| Formula | Space group | Theory | Result |
|---|---|---|---|
| RaLi2SiSe4 | I-42m | PET-MAD-S 1.6 (machine-learned potential) | volume of the conventional unit cell (16 atoms) 427.8 Å³ |
| Ba2Cd2Au4LiZn | C222 | PET-MAD-S 1.6 (machine-learned potential) | unit cell volume (20 atoms) 492.7 Å³; volume per atom 24.64 Å³ |
| Zn2SeTe | P2 | MACE-MPA-0 (machine-learned potential) | unit cell volume 288.0 Å³; number of atoms in the cell 12 |
| In2Te4S | P-1 | r²SCAN+rVV10 | cell volume V (14 atoms) 461.9 Å³ |
| RhCoRu | P3m1 | MACE-MPA-0 (machine-learned potential) | unit cell volume (3 atoms) 39.58 Å³; volume per atom 13.19 Å³ |
| InTi | P4/mmm | r²SCAN | unit cell volume (Z = 1) 37.97 Å³ |
| HfVW2 | Cmmm | MACE-MPA-0 (machine-learned potential) | cell volume (8 atoms) 134.1 Å³ |
| Ir4PdGa5 | P4/mmm | r²SCAN | cell volume 140.2 Å³; number of atoms in the cell 10; volume per atom 14.02 Å³ |
| CsRbNa2ZrTiO6 | Amm2 | HSE | unit-cell volume 395.9 Å³; number of formula units Z 2 |
| Ti2ZrBa3O9 | P4mm | GGA-PBEsol | cell volume (15 atoms) 199.4 Å³; volume per atom 13.29 Å³ |
| Sc7Bi8AcSr16O48 | P-1 | HSE | unit-cell volume 1122 Å³; number of formula units Z 1 |
| α-zinc phosphate | - | GGA-PBEsol | volume of the conventional unit cell (52 atoms) 679.1 Å³; volume per atom 13.06 Å³ |
| Lu2BeO4 | Pnma | r²SCAN | unit cell volume 336.0 Å³; number of atoms in the cell 28 |
| BiIn5Ca2 | Pbam | r²SCAN | cell volume 428.5 Å³; number of formula units Z 2; volume per atom 26.78 Å³ |
| lithium bismuthide | P63/mmc | PET-MAD-S 1.6 (machine-learned potential) | cell volume V (Z = 2) 167.3 Å³; volume per atom 20.91 Å³ |
| Ga7Au4La3 | C2/m | r²SCAN | volume of the unit cell (Z = 2) 581.0 Å³ |
| RhPt | P-6m2 | mBEEF | volume of the conventional unit cell 28.26 Å³; number of atoms in the cell 2 |
| ZrMoVN3 | Imm2 | PET-OMat-S (machine-learned potential) | volume of the unit cell 128.6 Å³; number of atoms in the cell 12 |
| Bi2Cd2NaK | P4mm | PET-MAD-S 1.6 (machine-learned potential) | cell volume 188.5 Å³; number of atoms in the cell 6 |
| Tl4Ni3PdO14 | R-3m | r²SCAN+U | unit-cell volume (hexagonal axes, Z = 3) 722.7 Å³; volume per atom 10.95 Å³ |
| NbSe3 | P21/m | r²SCAN+rVV10 | unit-cell volume (24 atoms) 522.0 Å³ |
| Zn8RuGe7As12P4 | P1 | r²SCAN | conventional cell volume 694.1 Å³; number of formula units Z 1 |
| SiO2 | Ia-3d | GGA-PBEsol | volume of the conventional unit cell (Z = 48) 2503 Å³ |
| gallium vanadate | Cmmm | GGA-PBE | volume of the conventional unit cell 122.5 Å³; number of atoms in the cell 12 |
| Bi2ZnF12 | P-1 | rVV10 | unit cell volume 210.7 Å³; number of formula units Z 1; volume per atom 14.04 Å³ |
| Sn6GaAlZr10 | P-31m | GGA-PBEsol | cell volume V 373.8 Å³; number of formula units Z 1 |
| zinc-blende AlAs | F-43m | GGA-PBEsol | unit cell volume 183.4 Å³; number of formula units Z 4 |
| Al6P3As2Sb | P3m1 | GGA-PBE | conventional cell volume (12 atoms) 277.6 Å³ |
| CdCaK2P2 | P-4m2 | r²SCAN | cell volume V (Z = 1) 167.1 Å³ |
| IrCdRbBr6 | P312 | HSE | cell volume 318.3 Å³; number of atoms in the cell 9 |
| AlPTe3Se | P1 | PET-OMat-S (machine-learned potential) | conventional cell volume (6 atoms) 197.9 Å³ |
| VTa2B4 | Immm | r²SCAN | unit cell volume (Z = 2) 137.3 Å³ |